When AlTaGe (P4/nmm) is calculated with r²SCAN+SOC, the cell volume V is 104.8 Å³ and the number of atoms in the cell is 6.